{"compound": "Co3O4", "space_group": "Fd-3m", "method": "optB88-vdW", "net moment [μB/formula unit]": 0.00}
{"compound": "trigonal Sc2Ge3Br6Cl6", "space_group": "P-31m", "method": "r2SCAN+rVV10", "net moment [μB per formula unit]": 0.00}
{"compound": "monoclinic ThPaSe4", "space_group": "P2/m", "method": "r2SCAN+D4", "total spin moment per formula unit [μB]": 0.00}
{"compound": "monoclinic Ca2CrTiO6", "space_group": "P2_1/c", "method": "r2SCAN+U", "remark": "the magnetic order is undecided", "net magnetic moment [μB per formula unit]": 2.0}